1. YAlSe3 (Pm, No. 6): HSE high-frequency relative permittivity 5.36, index of refraction 2.32, optical anisotropy Δn 0.238, electronic zero-frequency reflectivity R(0) 0.157, electronic part of the polarisability (αel) 19.6 Å³ per formula unit
2. SrHgAs2O7 (P-1, No. 2): r²SCAN high-frequency relative permittivity 3.53, ionic part of the relative permittivity 7.37, index of refraction 1.88, optical anisotropy Δn 0.083, electronic zero-frequency reflectivity R(0) 0.093, electronic part of the polarisability (αel) 16.9 Å³ per formula unit
3. double perovskite Nd2NiMnO6: HSE high-frequency relative permittivity 5.59, index of refraction 2.36, optical anisotropy Δn 0.032, electronic zero-frequency reflectivity R(0) 0.164, electronic part of the polarisability (αel) 16.5 Å³ per formula unit
4. lithium manganese hydroxysulfate (P21/c, No. 14): HSE high-frequency relative permittivity 2.58, index of refraction 1.61, optical anisotropy Δn 0.015, electronic zero-frequency reflectivity R(0) 0.054, electronic part of the polarisability (αel) 7.86 Å³ per formula unit
5. Cs3Re3S4I4 (Fm-3m, No. 225): r2SCAN and r2SCAN+rVV10 high-frequency relative permittivity 3.95, ionic part of the relative permittivity 1.98, index of refraction 1.99, optical anisotropy Δn 0.000, electronic zero-frequency reflectivity R(0) 0.109, electronic part of the polarisability (αel) 58.4 Å³ per formula unit
6. Al2VF9 (P-3m1): r2SCAN+U and HSE06 high-frequency relative permittivity 1.97, ionic part of the relative permittivity 3.02, index of refraction 1.40, optical anisotropy Δn 0.001, electronic zero-frequency reflectivity R(0) 0.028, electronic part of the polarisability (αel) 8.77 Å³ per formula unit
7. SrCF (C2/m, No. 12): r²SCAN high-frequency relative permittivity 2.71, ionic part of the relative permittivity 4.60, index of refraction 1.65, optical anisotropy Δn 0.082, electronic zero-frequency reflectivity R(0) 0.060, electronic part of the polarisability (αel) 4.60 Å³ per formula unit
8. La4MnOSe6 (P63mc, No. 186): HSE high-frequency relative permittivity 7.32, index of refraction 2.71, optical anisotropy Δn 0.028, electronic zero-frequency reflectivity R(0) 0.212, electronic part of the polarisability (αel) 48.0 Å³ per formula unit
9. AgMgGaTe3 (Cm, No. 8): r2SCAN and r2SCAN+rVV10 high-frequency relative permittivity 7.93, ionic part of the relative permittivity 2.31, index of refraction 2.82, optical anisotropy Δn 0.105, electronic zero-frequency reflectivity R(0) 0.227, electronic part of the polarisability (αel) 31.3 Å³ per formula unit
10. CuFeF6 (Fm-3m, No. 225): HSE high-frequency relative permittivity 3.52, index of refraction 1.87, optical anisotropy Δn 0.000, electronic zero-frequency reflectivity R(0) 0.093, electronic part of the polarisability (αel) 11.8 Å³ per formula unit
11. trigonal LN: PBE0 high-frequency relative permittivity 4.48; vs experimental value: electronic permittivity = 4.5 (single crystal, at 1060 nm, square of refractive index at 1.06 um)
12. VMo3Se8 (P-6m2): PBEsol+U high-frequency relative permittivity 17.0, ionic part of the relative permittivity 0.48, index of refraction 4.12, optical anisotropy Δn 1.775, electronic zero-frequency reflectivity R(0) 0.371, electronic part of the polarisability (αel) 49.2 Å³ per formula unit
13. Rb3U3Ge2O13 (P-62c, No. 190): HSE high-frequency relative permittivity 3.53, index of refraction 1.88, optical anisotropy Δn 0.070, electronic zero-frequency reflectivity R(0) 0.093, electronic part of the polarisability (αel) 38.8 Å³ per formula unit
14. GaMoF6 (R-3, No. 148): r2SCAN+U and HSE06 high-frequency relative permittivity 2.37, ionic part of the relative permittivity 2.85, index of refraction 1.54, optical anisotropy Δn 0.016, electronic zero-frequency reflectivity R(0) 0.045, electronic part of the polarisability (αel) 7.62 Å³ per formula unit
15. Zr11VO24 (P1): HSE06, on the structure from r2SCAN+U high-frequency relative permittivity 4.60
16. Ba3GeSe4 (Pmn21): HSE high-frequency relative permittivity 5.36, index of refraction 2.32, optical anisotropy Δn 0.161, electronic zero-frequency reflectivity R(0) 0.157, electronic part of the polarisability (αel) 38.7 Å³ per formula unit